rhombohedral Y3PtTeI2 in #160 | optB86b-vdW | total spin moment 0.00 μB per formula unit
L12 NiPt3 | r2SCAN+SOC (remark: doubtful; other calculations of this phase find no net moment) | total spin moment 1.69 μB per formula unit
Th6IrS4 in Cmcm | r²SCAN | total spin moment 0.00 μB per formula unit
orthorhombic NiTa2O6 in #65 | mBJ (remark: not the ground state) | total spin moment 2.00 μB per formula unit
tetragonal TiCo4Ag3 in #139 | optB88-vdW (remark: another spin order may be lower) | total spin moment 4.61 μB per formula unit
orthorhombic RuIr3O8 in #71 | r²SCAN | total spin moment 0.52 μB per formula unit
Zr2TiSi4SbSe in Amm2 | r²SCAN | total spin moment 0.00 μB per formula unit
tetragonal RbCuScN2 in #115 | LDA (remark: another spin order may be lower) | total spin moment 0.66 μB per formula unit
Fe6AgSn4 in R-3m | LDA (remark: another spin order may be lower) | total spin moment 11.75 μB per formula unit
rhombohedral Y3NiHfN5 in #160 | r²SCAN | total spin moment 0.00 μB per formula unit
Cs35Au36 in Pmm2 | r²SCAN | total spin moment 0.00 μB per formula unit
orthorhombic Mn23B2C4 in #44 | GGA-PBE | total spin moment 14.09 μB per formula unit
hexagonal Na2LiAs in #194 | HSE | total spin moment 0.00 μB per formula unit
triclinic CsIrHF6 in #1 | r²SCAN | total spin moment 1.00 μB per formula unit
rhombohedral K2Sr3O4 in #166 | r2SCAN+rVV10 | total spin moment 0.00 μB per formula unit
orthorhombic LaCo2Bi2O7 in #36 | r²SCAN (remark: another spin order may be lower) | total spin moment 6.89 μB per formula unit